Computed values

Q: What does DFT-r2SCAN give for tetragonal LaMnPdSi2 [I-4m2]?
A: The unit-cell volume is 184.3 Å³, the number of atoms in the cell is 10 and the volume per atom is 18.43 Å³.

Q: What does MACE-MPA-0 (machine-learned potential) give for cubic ScGe2TaO6 [Fm-3m]?
A: The unit-cell volume is 530.4 Å³, the number of formula units Z is 4 and the volume per atom is 13.26 Å³.

Task: estimate the SevenNet-l3i5 (machine-learned potential) result for tetragonal Ti4PtGa [I422].
Answer: unit-cell volume 204.0 Å³ and number of atoms in the cell 12

Q: What does DFT-r2SCAN give for monoclinic Zr4CN3 [Pm]?
A: The unit-cell volume (Z = 1) is 111.3 Å³.

Q: What does r²SCAN+rVV10 give for monoclinic Hg7P4Br6 [P2_1/c]?
A: The unit-cell volume (34 atoms) is 885.7 Å³ and the volume per atom is 26.05 Å³.

Q: What does DFT (LDA) give for B1 potassium chloride?
A: The unit-cell volume is 226.7 Å³ and the number of atoms in the cell is 8.

Task: estimate the MACE-MPA-0 (machine-learned potential) result for Ge2Sb2SeTe4 [Cm].
Answer: unit-cell volume (18 atoms) 568.6 Å³

Q: What does DFT-r2SCAN give for tetragonal VNi4Pt4 [I4/mmm]?
A: The unit-cell volume is 232.9 Å³ and the number of formula units Z is 2.